MnZr(BO3)2 in R-3 by r2SCAN+U => net magnetic moment 0.00 μB/formula unit
GeAs2-type silicon diphosphide by r2SCAN+rVV10 => net magnetic moment 0.00 μB/formula unit
ZnBeSe2 in I-42d by r2SCAN => net magnetic moment 0.00 μB/formula unit
Sc3ZrSb2 in I4/mmm by PBEsol => net magnetic moment 0.00 μB/formula unit